Simulation summary

Formula, Symmetry, Functional, Remark, Result
I4/mmm Gd2BiO2(001)/I-42d CuInS2(110), -, r2SCAN+rVV10, this method failed a lab check: work of separation, work of separation 2.21 J/m²
Ag2 F4 Sr1, C2/m, DFT (r2SCAN), -, field gradient Vzz (Ag) -6.22 ×10²¹ V/m²; field gradient's asymmetry (Ag) 0.94; field gradient Vzz (Sr) 6.85 ×10²¹ V/m²; field gradient's asymmetry (Sr) 0.68; quadrupole coupling size (Sr) 50.5 MHz; highest NQR line (Sr) 8.09 MHz
Ba1 O4 Sn3, P-62c, DFT (r2SCAN), -, volume 19.5 Å³/atom
C12H12BIN8Pb, P-1, r2SCAN+rVV10, -, energy above hull 168 meV/atom; cohesive energy 4.97 eV/atom; density 2.45 g/cm³; formation energy with spin-orbit coupling -0.114 eV/atom